With DFT-r2SCAN, we obtain for BaPt4In6 in P-6m2 a zz component of the Ba electric-field-gradient tensor in its principal axis system of -6.42 ×10²¹ V/m², a ηQ(Ba) of 0.00, an unsigned quadrupole coupling constant (QCC) of Ba of 36.6 MHz and a highest zero-field quadrupole resonance frequency of the Ba nuclei of 18.3 MHz. Calculations on TiNbSi in Pnma, orthorhombic with DFT-r2SCAN yield a zz component of the Ti electric-field-gradient tensor in its principal axis system of 1.47 ×10²¹ V/m², a ηQ(Ti) of 0.87, an unsigned quadrupole coupling constant (QCC) of Ti of 8.80 MHz, a highest zero-field quadrupole resonance frequency of the Ti nuclei of 1.73 MHz, a zz component of the Nb electric-field-gradient tensor in its principal axis system of 2.06 ×10²¹ V/m² and a ηQ(Nb) of 0.67. Calculations on NaPdNp2Se4 in Cmcm, orthorhombic with DFT-r2SCAN yield a zz component of the Na electric-field-gradient tensor in its principal axis system of 0.24 ×10²¹ V/m², a ηQ(Na) of 0.77, an unsigned quadrupole coupling constant (QCC) of Na of 0.599 MHz and a highest zero-field quadrupole resonance frequency of the Na nuclei of 0.328 MHz. With DFT-r2SCAN, we obtain for K2BaS12O12 in P2/c a zz component of the Ba electric-field-gradient tensor in its principal axis system of 3.86 ×10²¹ V/m², a ηQ(Ba) of 0.82, an unsigned quadrupole coupling constant (QCC) of Ba of 22.0 MHz and a highest zero-field quadrupole resonance frequency of the Ba nuclei of 12.2 MHz.